Simulation summary

Q: What does r²SCAN with HSE06 band edges give for N on S's site in Cu2HgSnS4 (space group I-42m)?
A: The ε(0/-1) − Ev is 0.03 eV and the Ec − ε(0/-1) is 0.66 eV.

Q: What does r²SCAN+rVV10 with HSE06 band edges give for interstitial Te in Zn2TeSe (space group R3m)?
A: The ε(+1/0) − Ev is 0.08 eV and the Ec − ε(+1/0) is 1.47 eV.

Q: What does r²SCAN with HSE06 band edges give for a gallium-site vacancy in ordered In0.25Ga1.75O3 (space group No. 2) (Wyckoff position 2i (0.16, 0.67, 0.05))?
A: The ε(-2/-3) − Ev is 2.36 eV and the Ec − ε(-2/-3) is 1.58 eV.

Q: What does r²SCAN with HSE06 band edges give for tantalum-site titanium in Ta2O5 (tantalum(V) oxide) (space group No. 8) (Wyckoff position 2a (0.48, 0, 0.45))?
A: The ε(-1/-2) − Ev is 4.18 eV and the Ec − ε(-1/-2) is 0.46 eV.

Q: What does r²SCAN+rVV10 with HSE06 band edges give for the molybdenum self-interstitial in ZrMo2O8 (zirconium(IV) molybdate) (space group No. 12) (remark: further charges may be stable)?
A: The ε(+3/+2) − Ev is 2.89 eV, the Ec − ε(+3/+2) is 1.40 eV, the ε(+2/+1) − Ev is 2.99 eV, the Ec − ε(+2/+1) is 1.30 eV, the ε(+1/0) − Ev is 4.02 eV and the Ec − ε(+1/0) is 0.27 eV.

Task: estimate the r²SCAN+rVV10 with HSE06 band edges result for a strontium-site vacancy in Ca2SrTe3 (space group No. 71).
Answer: ε(-1/-2) − Ev 0.46 eV and Ec − ε(-1/-2) 1.87 eV

Task: estimate the DFT-HSE06 result for Al on Ti's site in amorphous SrTiO3 (mean over sites) (remark: this method failed its lab check; a learned potential made the glass).
Answer: ε(0/-1) − Ev 1.07 eV and Ec − ε(0/-1) 3.73 eV

Q: What does DFT-HSE06 give for Hf on Al's site in Ca2Al2Hf2O9 (space group Pbcn)?
A: The ε(-2/-3) − Ev is 6.55 eV and the Ec − ε(-2/-3) is 0.29 eV.

Task: estimate the DFT-HSE06 result for F on S's site in Cu2MgSiSe3S (space group Cm).
Answer: ε(+1/-1) − Ev 1.41 eV and Ec − ε(+1/-1) 0.80 eV

Task: estimate the DFT-HSE06 result for zinc-site chromium in P2Sr2Zn (space group No. 36).
Answer: ε(+1/0) − Ev 0.13 eV, Ec − ε(+1/0) 1.41 eV, ε(0/-1) − Ev 0.68 eV and Ec − ε(0/-1) 0.86 eV

Q: What does r²SCAN with HSE06 band edges give for a gallium antisite on the zinc site in stannite CuGaSe4Zn2 (space group No. 121)?
A: The ε(+1/0) − Ev is 1.78 eV and the Ec − ε(+1/0) is 0.02 eV.

Q: What does DFT-HSE06 give for sulfur-site fluorine in HfS2 (hafnium(IV) sulfide) (space group No. 194)?
A: The ε(+1/0) − Ev is 1.85 eV and the Ec − ε(+1/0) is 0.03 eV.

Q: What does DFT-HSE06 give for Sn vacancy in 4H-SnS2 (space group P63mc) (remark: further charges may be stable)?
A: The ε(+4/+2) − Ev is 0.71 eV and the Ec − ε(+4/+2) is 1.44 eV.

Task: estimate the r²SCAN+rVV10 with HSE06 band edges result for a germanium-site vacancy in Ba2Ge2Te5 (space group No. 33) (Wyckoff position 4a (0.06, 0.52, 0.36)) (remark: further charges may be stable).
Answer: ε(+2/0) − Ev 0.43 eV, Ec − ε(+2/0) 0.92 eV, ε(0/-1) − Ev 1.02 eV, Ec − ε(0/-1) 0.33 eV, ε(-1/-2) − Ev 1.04 eV and Ec − ε(-1/-2) 0.31 eV

Q: What does DFT-HSE06 give for oxygen-site sulfur in Bi2O3 (bismuth trioxide) (space group No. 14) (Wyckoff position 4e at (0.07, 0.13, 0.82))?
A: The ε(+3/+2) − Ev is 0.78 eV, the Ec − ε(+3/+2) is 2.56 eV, the ε(+2/0) − Ev is 0.97 eV and the Ec − ε(+2/0) is 2.36 eV.

Task: estimate the r²SCAN with HSE06 band edges result for silicon-site ruthenium in 3C-carborundum.
Answer: ε(+2/+1) − Ev 0.37 eV, Ec − ε(+2/+1) 1.86 eV, ε(+1/0) − Ev 1.04 eV and Ec − ε(+1/0) 1.19 eV